First-principles data

With r2SCAN, we obtain for monoclinic Sc3ZrCo (C2/m, #12) a Curie Weiss temperature of 6.9 K. With r2SCAN, we obtain for Li3PrBi2 (P-3m1) a colour CIELAB (L*) of 70, a colour CIELAB (a*) of 4, a colour CIELAB (b*) of -3 and a colour CIELAB (C*) of 5. With r2SCAN, we obtain for orthorhombic La4Co2Ag (Cmcm, #63) a unscreened plasma energy of free electrons of 2.18 eV, a least unscreened plasma energy over polarisations of 1.59 eV, a lowest plasmon of 11.29 eV, a plasmonic quality −ε1/ε2 at 633 nm of 0.29, a sunlight absorbed by an opaque piece of 38 % and a daylight through a 10 nm film of 25 %. Calculations on tetragonal BeHgPb2As4 (I-42m, #121) (lattice parameters set to BeHgSn2As4 values) with LDA yield a density of states within about 0.2 eV of the Fermi level of 0.112 states/eV per atom.